Formula, Symmetry, Method, Bulk modulus [GPa]
PtCoNi2Si2, P4mm, HSE06 hybrid DFT, 230
Ag2NiGaF8, No. 65, DFT (PBEsol), 70
Ag2HgSiS4, No. 121, r2SCAN meta-GGA, 63
monoclinic Ta6S, -, r2SCAN meta-GGA, 205
NiAgZn2, No. 123, r2SCAN meta-GGA, 128
K2BiMoO4(PO4), No. 73, r2SCAN meta-GGA, 53
Mg2HfPt9, No. 123, r2SCAN meta-GGA, 219
MgPd8Sb2, No. 71, r2SCAN meta-GGA, 143
Pd3V2Se8, No. 55, r2SCAN meta-GGA, 29
Ca2CuRuO6, No. 14, r2SCAN meta-GGA, 164
Ga3Al3B2Sb8, R3m, DFT (PBEsol), 59
CsAcO2, No. 129, r²SCAN+rVV10, 39
La2O2(SO4), No. 15, r²SCAN+rVV10, 117
Ir2Ga, No. 10, r2SCAN meta-GGA, 285
Al2GeSe, No. 122, r2SCAN meta-GGA, 63
Rh5Pt2, I4/mmm, PET-OMat-S (machine-learned potential), 245
Ti2W2C3, No. 12, DFT (PBEsol), 267
CaAcPt4, F-43m, r2SCAN meta-GGA, 144
YRuRhP2, No. 119, r2SCAN meta-GGA, 182
NiAs2O6, No. 162, r2SCAN meta-GGA, 177
Sr3FeTiO7, Aea2, r²SCAN+U, 143
Mg30NiVO32, No. 123, r²SCAN+U, 169
CaLa2Sb2, I4/mmm, r2SCAN meta-GGA, 49
GdPtGe, No. 62, r2SCAN meta-GGA, 125